crystal  space group  system  functional  remark  result
AlZn3Y2  Cm, #8  -  r2SCAN+SOC  -  density of states within about 0.2 eV of the Fermi energy 0.482 states/eV per atom
PtYGe  P63mc, #186  -  DFT-HSE06  doubtful  density of states within about 0.2 eV of the Fermi energy 0.495 states/eV per atom
Ru2HfP2  I4/mmm, #139  -  r2SCAN-L  -  density of states within about 0.2 eV of the Fermi energy 0.352 states/eV per atom
HfSc4Mg3  P4/mmm, #123  -  MS-B86bl  -  density of states within about 0.2 eV of the Fermi energy 0.999 states/eV per atom
(100) Al2MoTi surface  Imm2, #44  12.2 Å film  WC  -  density of states within about 0.2 eV of the Fermi energy 0.821 states/eV per atom
TiNb4AlC2  P-6m2  -  WC  -  density of states within about 0.2 eV of the Fermi energy 0.812 states/eV per atom
RhMoNbTa  F-43m, #216  -  DFT-HSE06  -  density of states within about 0.2 eV of the Fermi energy 0.793 states/eV per atom; average Fermi velocity 4.021 10⁵ m/s
Au2Ta2C  R-3m, #166  -  DFT-HSE06  -  density of states within about 0.2 eV of the Fermi energy 0.312 states/eV per atom; G_H 61.28 GPa; VRH Young's modulus 166.9 GPa; C11 269.3 GPa; C12 162.7 GPa; C13 161.3 GPa